DFT results

- Zr2CuN (space group Cmcm): r²SCAN permittivity at 633 nm (ε1) -3.5, permittivity at 633 nm (ε2) 17
- Hf4GaSb (space group P4/mcc, No. 124): r²SCAN permittivity at 633 nm (ε1) 5.5, permittivity at 633 nm (ε2) 17
- ScCu9Sn2 (space group R-3m): r²SCAN permittivity at 633 nm (ε1) -12, permittivity at 633 nm (ε2) 19
- Ca3Pt8Cu (space group R3m, No. 160): r²SCAN permittivity at 633 nm (ε1) -7.1, permittivity at 633 nm (ε2) 17
- TaV2 (space group P63/mmc, No. 194): r²SCAN permittivity at 633 nm (ε1) 7.1, permittivity at 633 nm (ε2) 38
- ThIr (space group Cmcm, No. 63): r²SCAN permittivity at 633 nm (ε1) 5.7, permittivity at 633 nm (ε2) 26
- NiOBr (space group P4/nmm, No. 129): r2SCAN+U+rVV10 permittivity at 633 nm (ε1) -6.5, permittivity at 633 nm (ε2) 0.76
- Hf3Rh2Al3 (space group P-62m, No. 189): r²SCAN permittivity at 633 nm (ε1) -2.0, permittivity at 633 nm (ε2) 26